We ran HSE06 on hexagonal ammonium chloride [P6_3mc] and found that its calculated band gap Eg is 6.44 eV.
We ran HSE06 on monoclinic P4O3S6 [P2_1/m] and found that its calculated band gap Eg is 4.13 eV.
When orthorhombic Ga2ThBr6 [Pnnm] is calculated with r2SCAN+rVV10, the calculated band gap Eg is 2.88 eV.
We ran r2SCAN+rVV10 on monoclinic CsCu3TiSe4 [P2] and found that its calculated band gap Eg is 1.11 eV.
We ran LDA on monoclinic SiTeI [C2/m] and found that its calculated band gap Eg is 0.94 eV.
We ran HSE06+D3(BJ) on rhombohedral NaNCO [R-3] and found that its calculated band gap Eg is 6.43 eV.
When triclinic Mn3Al2Si3 [P-1] is calculated with HSE06, the calculated band gap Eg is 0.00 eV.
When triclinic C12H11NO3S2 [P-1] is calculated with HSE06, the calculated band gap Eg is 1.77 eV.